Simulation summary

r²SCAN+rVV10 predicts that a film of orthorhombic magnesium orthosilicate (010) on cubic yttrium nitride (100) has a work of separation of 1.31 J/m², a shortest distance across of 2.00 Å and an interface dipole of 0.34 eV.